Calculated properties

Crystal, Symmetry, Case, Functional, Remark, E_form [eV]
monoclinic VH4O2Cl2, C2/m, "neutral interstitial Cl, 45-atom host supercell, chemical potentials taken from the elemental phases", r2SCAN, not the ground state, -0.60
orthorhombic Sc2RhGa8, Cmmm, "neutral vacant Ga site (site 2 of 3), 33-atom host supercell, chemical potentials taken from the elemental phases", SevenNet-l3i5 (machine-learned potential), -, 0.93
cubic TiFeNiAl, F-43m, "neutral Fe on the Ti site, 32-atom host supercell, chemical potentials taken from the elemental phases", r2SCAN, -, 0.99
rhombohedral SrB2MnO6, R-3, "neutral vacant Sr site, 40-atom host supercell, chemical potentials taken from the elemental phases", r2SCAN, -, 11.22
monoclinic ordered Sn0.125Ge0.6875Si0.1875, Pm, "neutral Si on the Ge site (site 5 of 11), 32-atom host supercell, chemical potentials taken from the elemental phases", MACE-MPA-0 (machine-learned potential), -, 0.10
rhombohedral Rb3PoH, R-3m, "neutral O in an interstitial position, 35-atom host supercell, chemical potentials taken from the elemental phases", vdW-DF2, doubtful: it includes the strain energy of another functional's geometry, -0.81
triclinic W2Mo13, P-1, "neutral vacant Mo site (site 5 of 7), 30-atom cell, Mo-rich growth conditions", r2SCAN+SOC, doubtful: it includes the strain energy of another functional's geometry, 3.32
hexagonal SrHf3N4, P63/mmc, "neutral vacant N site (3-fold site), 48-atom host supercell, chemical potentials taken from the elemental phases", PBEsol, -, 3.86